Simulation summary

Within r2SCAN+U, Zn3(BO3)2 in C2 is found to have a volume of the unit cell of 228.6 Å³ and a number of formula units Z of 2. Zr2NbCN in C2 was studied in DFT (PBEsol), where its volume of the unit cell equals 275.8 Å³ and its number of formula units Z equals 4.